Simulation summary

| Crystal | Space group | System | Functional | Lowest zone-center optical phonon frequency (negative if imaginary) [cm-1] |
|---|---|---|---|---|
| monoclinic AlGaTe3 | Cc, #9 | +2% (100) biaxial strain | HSE | 36.14 |